First-principles data

Within DFT-r2SCAN, Ti5TaIr2 (P-4m2) is found to have an E_hull of 0.0 meV per atom, a cohesive energy of 6.31 eV per atom, a DOS at the Fermi level of 0.86 per eV per atom, a band value of the electronic specific heat coefficient of 16.24 mJ/(mol K²), a ρ_calc of 10.55 g/cm3 and a formation enthalpy with spin-orbit coupling of -0.620 eV per atom.

orthorhombic Pd2Br5Cl (Amm2, orthorhombic) was studied in r2SCAN+rVV10, where its E_hull equals 65 meV per atom, its cohesive energy equals 2.54 eV per atom, its DOS at the Fermi level equals 0.35 per eV per atom, its band value of the electronic specific heat coefficient equals 6.64 mJ/(mol K²) and its ρ_calc equals 5.09 g/cm3.

orthorhombic Sr3Cu2Ge3 (Cmcm, orthorhombic) was studied in DFT-r2SCAN, where its E_hull equals 38 meV per atom, its cohesive energy equals 3.60 eV per atom, its DOS at the Fermi level equals 0.55 per eV per atom, its band value of the electronic specific heat coefficient equals 10.32 mJ/(mol K²) and its ρ_calc equals 5.13 g/cm3.

monoclinic Ba6Sb2PS (P21/c, monoclinic) was studied in r2SCAN+rVV10, where its E_hull equals 68 meV per atom, its cohesive energy equals 3.98 eV per atom, its DOS at the Fermi level equals 0.36 per eV per atom, its band value of the electronic specific heat coefficient equals 8.4 mJ/(mol K²), its ρ_calc equals 4.56 g/cm3 and its formation enthalpy with spin-orbit coupling equals -1.429 eV per atom.

Within r2SCAN+rVV10, trigonal SnSiTe3 (P-31m, trigonal) is found to have an E_hull of 0.0 meV per atom, a cohesive energy of 3.35 eV per atom, a DOS at the Fermi level of 0.40 per eV per atom, a band value of the electronic specific heat coefficient of 4.75 mJ/(mol K²), a ρ_calc of 5.59 g/cm3 and a formation enthalpy with spin-orbit coupling of -0.185 eV per atom.

Within r2SCAN+rVV10, triclinic Rb3NI (P-1, triclinic) is found to have an E_hull of 61 meV per atom, a cohesive energy of 2.44 eV per atom, a DOS at the Fermi level of 0.36 per eV per atom, a band value of the electronic specific heat coefficient of 4.30 mJ/(mol K²), a ρ_calc of 2.48 g/cm3 and a formation enthalpy with spin-orbit coupling of -0.691 eV per atom.

Within DFT-r2SCAN, monoclinic Ba6Au3Ga (P21/m, monoclinic) is found to have an E_hull of 52 meV per atom, a cohesive energy of 3.08 eV per atom, a DOS at the Fermi level of 0.73 per eV per atom, a band value of the electronic specific heat coefficient of 17.3 mJ/(mol K²), a ρ_calc of 5.86 g/cm3 and a formation enthalpy with spin-orbit coupling of -0.541 eV per atom.

LaIr4Ga6 (P-6m2) was studied in DFT-r2SCAN, where its E_hull equals 34 meV per atom, its cohesive energy equals 5.12 eV per atom, its DOS at the Fermi level equals 0.39 per eV per atom, its band value of the electronic specific heat coefficient equals 10.1 mJ/(mol K²), its ρ_calc equals 11.92 g/cm3 and its formation enthalpy with spin-orbit coupling equals -0.611 eV per atom.

trigonal Zr3C2N (P-3m1, trigonal) was studied in DFT-r2SCAN, where its E_hull equals 2 meV per atom, its cohesive energy equals 7.55 eV per atom, its DOS at the Fermi level equals 0.17 per eV per atom, its band value of the electronic specific heat coefficient equals 2.40 mJ/(mol K²) and its ρ_calc equals 6.76 g/cm3.

Within DFT-r2SCAN, tetragonal TiNi14Si (P4/mmm, tetragonal) is found to have an E_hull of 49 meV per atom, a cohesive energy of 4.83 eV per atom, a DOS at the Fermi level of 1.23 per eV per atom, a band value of the electronic specific heat coefficient of 46.4 mJ/(mol K²) and a ρ_calc of 8.68 g/cm3.

orthorhombic Sc3Mg4In (Immm, orthorhombic) was studied in DFT-r2SCAN, where its E_hull equals 38 meV per atom, its cohesive energy equals 2.82 eV per atom, its DOS at the Fermi level equals 0.60 per eV per atom, its band value of the electronic specific heat coefficient equals 11.36 mJ/(mol K²) and its ρ_calc equals 3.16 g/cm3.

Within DFT-r2SCAN, tetragonal MgTiTa (P4/nmm, tetragonal) is found to have an E_hull of 69 meV per atom, a cohesive energy of 4.72 eV per atom, a DOS at the Fermi level of 0.80 per eV per atom, a band value of the electronic specific heat coefficient of 5.67 mJ/(mol K²), a ρ_calc of 7.29 g/cm3 and a formation enthalpy with spin-orbit coupling of 0.064 eV per atom.